DFT results

Task: estimate the r²SCAN result for Al1 Ni1 Ru1 Ti1 (F-43m).
Answer: energy above the convex hull 33 meV/atom, E_coh 5.53 eV atom⁻¹, total density of states (TDOS) at EF 0.50 per eV per atom, band-structure Sommerfeld coefficient γ_band 4.76 mJ/(mol K²) and mass density 7.34 g/cm^3

Q: What does r²SCAN give for YZrN2 (R-3m)?
A: The energy above the convex hull is 0.0 meV/atom, the E_coh is 6.82 eV atom⁻¹, the total density of states (TDOS) at EF is 0.23 per eV per atom, the band-structure Sommerfeld coefficient γ_band is 2.20 mJ/(mol K²) and the mass density is 6.57 g/cm^3.

Task: estimate the r²SCAN result for Hf3Co2Ga3 (Cmcm).
Answer: energy above the convex hull 69 meV/atom, E_coh 5.10 eV atom⁻¹, total density of states (TDOS) at EF 0.52 per eV per atom, band-structure Sommerfeld coefficient γ_band 9.84 mJ/(mol K²), mass density 11.08 g/cm^3 and spin-orbit-corrected formation energy per atom -0.469 eV atom⁻¹

Task: estimate the r²SCAN result for Cu8 Ni1 Zn3 (Pm).
Answer: energy above the convex hull 33 meV/atom, E_coh 3.41 eV atom⁻¹, total density of states (TDOS) at EF 0.31 per eV per atom, band-structure Sommerfeld coefficient γ_band 8.6 mJ/(mol K²) and mass density 8.93 g/cm^3

Task: estimate the PBEsol+DMFT result for C49 TiSi2 (Cmcm) (-2% (100) biaxial strain).
Answer: electronic specific-heat coefficient γ 1.974 mJ/(mol K²)
Measurements on unstrained TiSi2 (face-centred orthorhombic, Fddd) find a Sommerfeld coefficient of 3.36 mJ/(mol K²) (single crystal, low-temperature heat capacity).

Q: What does r²SCAN give for C3 Cr4 Hf2 Zn3 (C2/c)?
A: The energy above the convex hull is 68 meV/atom, the E_coh is 4.83 eV atom⁻¹, the total density of states (TDOS) at EF is 0.40 per eV per atom, the band-structure Sommerfeld coefficient γ_band is 11.3 mJ/(mol K²), the mass density is 8.86 g/cm^3 and the spin-orbit-corrected formation energy per atom is -0.337 eV atom⁻¹.

Q: What does r2SCAN+rVV10 give for Hf1 P2 S6 (Fdd2)?
A: The constant-volume heat capacity at 50 K is 52.2 J/(mol K), the constant-volume heat capacity at 100 K is 102.6 J/(mol K), the constant-volume heat capacity at 200 K is 161.1 J/(mol K), the constant-volume heat capacity at 298 K is 188.1 J/(mol K), the constant-volume heat capacity at 600 K is 214.2 J/(mol K) and the constant-volume heat capacity at 1000 K is 220.5 J/(mol K).

Q: What does r²SCAN give for C1 F3 La6 N2 (C2/m)?
A: The energy above the convex hull is 44 meV/atom, the E_coh is 5.70 eV atom⁻¹, the total density of states (TDOS) at EF is 0.36 per eV per atom, the band-structure Sommerfeld coefficient γ_band is 10.2 mJ/(mol K²) and the mass density is 6.87 g/cm^3.

Q: What does PBEsol+DMFT give for a slab model of the (001) surface of Rh1 Ta1 (film thickness ca. 11 Å, {0001} surface in the underlying hexagonal setting)?
A: The electronic specific-heat coefficient γ is 3.772 mJ/(mol K²).

Task: estimate the r²SCAN result for Co3 S2 Se2 (C2/m).
Answer: energy above the convex hull 52 meV/atom, E_coh 3.98 eV atom⁻¹, total density of states (TDOS) at EF 0.02 per eV per atom, band-structure Sommerfeld coefficient γ_band 0.35 mJ/(mol K²) and mass density 5.95 g/cm^3

Task: estimate the PBEsol+DMFT result for L10 CoPt ([001] axis strained uniaxially by +1%).
Answer: electronic specific-heat coefficient γ 37.50 mJ/(mol K²)

Q: What does r²SCAN give for CsCl-type RuSi (Pm-3m)?
A: The direction-averaged CLTE at 300 K is 7.930 10⁻⁶/K, the Gruneisen gamma at 300 K is 2.251, the CP(T = 300 K) is 44.76 J/(mol K) and the entropy at 298.15 K is 46.52 J/(mol K).

Q: What does r²SCAN give for Mn1 Zn1 Zr2 (P4/mmm)?
A: The energy above the convex hull is 72 meV/atom, the E_coh is 4.17 eV atom⁻¹, the total density of states (TDOS) at EF is 0.74 per eV per atom, the band-structure Sommerfeld coefficient γ_band is 7.00 mJ/(mol K²) and the mass density is 6.75 g/cm^3.

Task: estimate the r²SCAN result for Ca3 Pt1 Zn2 (Pnma).
Answer: energy above the convex hull 30 meV/atom, E_coh 3.02 eV atom⁻¹, total density of states (TDOS) at EF 0.63 per eV per atom, band-structure Sommerfeld coefficient γ_band 8.88 mJ/(mol K²), mass density 4.77 g/cm^3 and spin-orbit-corrected formation energy per atom -0.530 eV atom⁻¹

Task: estimate the PBEsol+DMFT result for C2 Ti1 Zr2 (Immm).
Answer: electronic specific-heat coefficient γ 6.810 mJ/(mol K²)

Q: What does r²SCAN give for C2 Mn3 (R-3c)?
A: The energy above the convex hull is 61 meV/atom, the E_coh is 4.99 eV atom⁻¹, the total density of states (TDOS) at EF is 0.24 per eV per atom, the band-structure Sommerfeld coefficient γ_band is 2.85 mJ/(mol K²) and the mass density is 6.57 g/cm^3.

Q: What does PET-OMAD-S (machine-learned potential) give for Au3 Se4 Ta1 (P-43m)?
A: The lowest zone-center optical phonon frequency (negative if imaginary) is 31.58 1/cm, the direction-averaged CLTE at 300 K is 6.293 10⁻⁶/K, the Gruneisen gamma at 300 K is 0.455, the CP(T = 300 K) is 192.48 J/(mol K) and the entropy at 298.15 K is 354.72 J/(mol K).

Q: What does PBEsol+DMFT give for Cu2 Ir2 Ni1 (R-3m)?
A: The electronic specific-heat coefficient γ is 14.345 mJ/(mol K²).

Q: What does r²SCAN give for cubic pyrochlore Y2Ge2O7?
A: The constant-volume heat capacity at 50 K is 21 J/(mol K), the constant-volume heat capacity at 100 K is 69 J/(mol K), the constant-volume heat capacity at 200 K is 154 J/(mol K), the constant-volume heat capacity at 298 K is 202 J/(mol K), the constant-volume heat capacity at 600 K is 252 J/(mol K) and the constant-volume heat capacity at 1000 K is 266 J/(mol K).

Q: What does r²SCAN give for Fe13Ge3 (Pm-3m)?
A: The constant-volume heat capacity at 50 K is 74 J/(mol K), the constant-volume heat capacity at 100 K is 211 J/(mol K), the constant-volume heat capacity at 200 K is 333 J/(mol K), the constant-volume heat capacity at 298 K is 366 J/(mol K), the constant-volume heat capacity at 600 K is 390 J/(mol K) and the constant-volume heat capacity at 1000 K is 397 J/(mol K).

Task: estimate the PBEsol+DMFT result for Al5 Co2 Ir2 Pt1 (C2/m).
Answer: electronic specific-heat coefficient γ 9.22 mJ/(mol K²)

Q: What does PBEsol+DMFT give for hexagonal NbB2 (-0.8% (10-10) biaxial strain)?
A: The electronic specific-heat coefficient γ is 2.655 mJ/(mol K²).
As measured, unstrained NbB2 (P6/mmm) has a Sommerfeld coefficient of 2.331 mJ/(mol K²).

Q: What does r²SCAN give for Ga1 In1 Ni4 Zr2 (P-3m1)?
A: The energy above the convex hull is 27 meV/atom, the E_coh is 4.90 eV atom⁻¹, the total density of states (TDOS) at EF is 0.61 per eV per atom, the band-structure Sommerfeld coefficient γ_band is 11.60 mJ/(mol K²) and the mass density is 8.24 g/cm^3.

Task: estimate the PBEsol+DMFT result for Ba1 Ga1 Pd2 (R-3m).
Answer: electronic specific-heat coefficient γ 4.496 mJ/(mol K²)